{"formula": "CdPtF₆", "sg": "R3̄, #148", "xc": "r²SCAN", "electron Fröhlich parameter αe": 5.06, "electron polaron binding energy Ep [meV]": 217, "Fröhlich α (holes)": 6.27, "average energy of the polar longitudinal-optic modes [meV]": 40}
{"formula": "Cs₄PbGe₃Br₁₂", "sg": "Im3̄m, #229", "xc": "r2SCAN+rVV10", "average Bader volume of Cs [Å³]": 40.7, "average Bader volume of Pb [Å³]": 23.0, "average Bader volume of Ge [Å³]": 17.0, "average Bader volume of Br [Å³]": 38.6}
{"formula": "2H-gallium(II) sulfide", "case": "Ir_S defect, 1 in 16", "expt.": "undoped GaS (P63/mmc): band gap 2.5 eV", "xc": "MS-PBEl", "calculated largest spacing between adjacent energy levels near the Fermi level [eV]": 0.920, "calculated highest occupied to lowest unoccupied eigenvalue gap [eV]": 0.000}
{"formula": "Cr₂ZnC", "sg": "R3̄m, #166", "xc": "vdW-DF", "DOS within ~0.2 eV of EF [states/eV per atom]": 1.071, "⟨vF⟩ [10⁵ m/s]": 2.235}